Calculated properties

crystal; symmetry; method; result
Pnma NaMgF3(001) on R3c LiTaO3(11-20); -; r2SCAN+rVV10 with HSE06 band edges; "valence offset (film less substrate) -2.47 eV; conduction offset (film less substrate) 1.89 eV"
AuFr4Br3; Cmmm, #65; r2SCAN+rVV10; "hole mass (along c) 1.8 m_e; hole mass (along b) 3.5 m_e; hole mass (along a) 7.3 m_e"
Ga4Ir3MnCa2; P-4m2, #115; r2SCAN; "shear modulus 31.0 GPa; Young's modulus 85.0 GPa; Poisson ratio 0.37; density 9.04 g/cm³; hydrostatic bulk modulus 109 GPa; universal anisotropy index 0.56"
V2Rh2Pd; P4/mbm; r2SCAN; "field gradient Vzz (Pd) -1.52 ×10²¹ V/m²; field gradient's asymmetry (Pd) 0.16; quadrupole coupling size (Pd) 24.2 MHz; highest NQR line (Pd) 7.23 MHz"